Calculated properties

Compound & Symmetry & Method & Result \\
\hline
magnesium vanadium oxide Mg2V3O8 & C2/m, No. 12 & GW (G0W0@r2SCAN) & quasiparticle renormalization factor Z at the VBM 0.66; quasiparticle renormalization factor Z at the CBM 0.68 \\
yttrium copper tin sulfide Y3CuSnS7 & P6_3, No. 173 & GW (G0W0@r2SCAN) & quasiparticle renormalization factor Z at the VBM 0.74; quasiparticle renormalization factor Z at the CBM 0.79 \\
Sr2CeO4 & Pbam & GW (G0W0@r2SCAN) & quasiparticle renormalization factor Z at the VBM 0.73; quasiparticle renormalization factor Z at the CBM 0.60 \\
SrZnPF & P4/nmm & GW (G0W0@r2SCAN) & quasiparticle renormalization factor Z at the VBM 0.77; quasiparticle renormalization factor Z at the CBM 0.80; calculated energy gap including spin-orbit interaction 2.01 eV; calculated smallest same-k valence-to-conduction gap with SOC 2.01 eV \\
RuSe2 & Pa-3 & GW (G0W0@r2SCAN) & quasiparticle renormalization factor Z at the VBM 0.73; quasiparticle renormalization factor Z at the CBM 0.79 \\